ScFe2CP (Cmcm); DFT (r2SCAN); net moment per formula unit 0.00 μB
Rb2CdNiF6 (Fm-3m); LMBJ (remark: not the ground state); net moment per formula unit 2.0 μB
TlSbO2 (I-4); DFT (r2SCAN); net moment per formula unit 0.00 μB
Sr8ON4 (F-43m); r2SCAN+rVV10; net moment per formula unit 0.00 μB
CrU2N3 (Immm); DFT (PBE); net moment per formula unit 1.99 μB
osmium hexafluoride (OsF6) (P-31m); DFT (r2SCAN) (remark: another spin order may be lower); net moment per formula unit 2.00 μB
Rb6Ag3O2 (P-3m1); rev-vdW-DF2; net moment per formula unit 0.00 μB
TlAlTe2 (I4/mcm); HSEsol; net moment per formula unit 0.00 μB
Hf2Ru2Rh4B (I4/mmm); DFT (r2SCAN); net moment per formula unit 0.00 μB
Cs2Bi2O5 (Imma); hybrid DFT (HSE06); net moment per formula unit 0.00 μB
In5Bi3 (I4/mcm); DFT (PBEsol); net moment per formula unit 0.00 μB
Cs2SrMnI6 (Fm-3m); HSEsol (remark: another spin order may be lower); net moment per formula unit 5.0 μB